[r²SCAN] CaYSc2 (P4mm): states at the Fermi level per eV per atom of its element (Ca 3d) = 0.31, states at the Fermi level per eV per atom of its element (Y 4d) = 0.36, states at the Fermi level per eV per atom of its element (Sc 3d) = 0.35
[r2SCAN+U] Ti3VO8 (C222, no. 21): volume = 11 Å³ per atom
[r2SCAN+rVV10 with HSE06 band edges] ScSiTe3 (P-31m, no. 162), substitutional F on the Te site, in the growth that favours it most: formation energy with Fermi level at valence band top (charge +1) = 0.93 eV, formation energy with Fermi level at valence band top (charge -1) = 2.85 eV
[r²SCAN] InAlPSb (P2221): computed band gap = 0.7 eV
[r2SCAN+rVV10] WTe1.267Se0.733 (P63/mmc, no. 194), disordered solid solution: volume = 24 Å³ per atom
[r²SCAN] La3Ni2Au4 (C2/m, no. 12): width of hyperbolic range = 0.00 eV, mean interband ε2 from 800 to 2500 nm = 32
[r²SCAN] Nb5WMo4 (P4/mmm, no. 123): shear modulus = 78.2 GPa, Young's modulus = 211 GPa, Poisson ratio = 0.35, density = 10.3 g/cm³, hydrostatic bulk modulus = 231 GPa, universal anisotropy index = 0.73
[r2SCAN with HSE06 band edges] Li8PbO6 (R-3, no. 148), substitutional Cr on the Li site, site 18f at 0.02 0.37 0.88 (remark: further charges may be stable): zero phonon line (hole capture at charge +2) = 2.45 eV, relaxation energy (hole capture at charge +2) = 1.09 eV, mean phonon energy (hole capture at charge +2) = 64 meV, lower bound on the Huang Rhys factor (hole capture at charge +2) = 17.0, classical barrier to nonradiative capture (hole capture at charge +2) = 0.42 eV, emission peak if radiative (hole capture at charge +2) = 1.36 eV
[r²SCAN] La6ZnGe (I4/mmm, no. 139): states at the Fermi level per eV per atom of its element (La 5d) = 0.77, states at the Fermi level per eV per atom of its element (La 4f) = 0.092, states at the Fermi level per eV per atom of its element (Zn 3d) = 0.005, states at the Fermi level per eV per atom of its element (Ge 4s) = 0.022, states at the Fermi level per eV per atom of its element (Ge 4p) = 0.29
[r²SCAN] Ga2SiO5 (Pnma, no. 62), no spin: density = 4.57 g/cm³, cohesive energy = 5.49 eV/atom
[HSE06+D3] InSiS3 (C2/m, no. 12) (remark: doubtful: it relaxed to a cell whose proportions differ from the given one's by over 8%): computed band gap = 2.2 eV
[r2SCAN+rVV10] Ca2NiPtGa (Imm2, no. 44), at 4.5 GPa: computed band gap = 0.0 eV